Simulation summary

## HfZrPtTe6 [Cm]
rVV10 results
unit cell volume (18 atoms): 546.7 Å³
volume per atom: 30.37 Å³

## MgAg2 [Cmcm]
r2SCAN results
unit cell volume: 211.7 Å³
number of formula units Z: 4
volume per atom: 17.64 Å³

## CrPd12In3 [P4/mmm]
r2SCAN results
unit cell volume (16 atoms): 250.6 Å³

## FeSi [Pm-3m]
r2SCAN results
unit cell volume (Z = 1): 20.30 Å³

## rock-salt LiCl [Fm-3m]
PBE+D3(BJ) results
unit cell volume: 127.5 Å³
number of atoms in the cell: 8
volume per atom: 15.94 Å³

## TaNbC [P3m1]
PBEsol results
unit cell volume (Z = 1): 41.10 Å³
volume per atom: 13.70 Å³

## CaLaInSn [F-43m]
r2SCAN results
unit cell volume: 475.7 Å³
number of atoms in the cell: 16

## SnF4 [C2/c]
r²SCAN+D3(BJ) results
unit cell volume (Z = 4): 229.5 Å³

## Lu2RuAgC [P4/mmm]
vdW-DF2 results
unit cell volume (Z = 1): 97.26 Å³
volume per atom: 19.45 Å³

## wurtzite InN
vdW-DF3-opt1 results
unit cell volume (4 atoms): 62.20 Å³

## In3AgSn [Cm]
PBE results
unit cell volume (Z = 2): 258.9 Å³

## KTl2FeF6 [Fm-3m]
PBE+U results
unit cell volume (Z = 4): 734.0 Å³